{"formula": "Gd3Lu5O12", "sg": "P1, No. 1", "xc": "r²SCAN", "magnetisation [T]": 0.28}
{"formula": "Bi2O2Se", "sg": "I4/mmm, No. 139", "case": "[001], [110] shear strain component = +4.5%", "xc": "HSE", "lowest optical phonon at the zone centre (negative if imaginary) [cm⁻¹]": 28.82}